Simulation summary

r2SCAN run on orthorhombic CsKCdSn intermetallic (space group Amm2, orthorhombic), K_i^× defect, 32 atoms per supercell finished: largest shift of a host atom = 2.075 Å
r2SCAN run on TaIr (space group P4/mmm), neutral H interstitial, 32-atom cell finished: largest shift of a host atom = 0.047 Å
r2SCAN run on trigonal Ba2MgF6 (barium magnesium fluoride) (space group P-3m1, trigonal), Li_i^× defect, 27 atoms per supercell finished: largest shift of a host atom = 0.239 Å
r2SCAN run on rhombohedral In3Al3PAs5 (space group R3, rhombohedral), Al_i^× defect, 24 atoms per supercell finished: largest shift of a host atom = 0.108 Å
r2SCAN run on monoclinic Pb8Se3Te5 (space group P2/m, monoclinic), Se_i^× defect, 32 atoms per supercell finished: largest shift of a host atom = 0.550 Å
r2SCAN run on monoclinic Sr3LaPt8 intermetallic (space group Cm, monoclinic), C_i^× defect, 36 atoms per supercell finished: largest shift of a host atom = 0.348 Å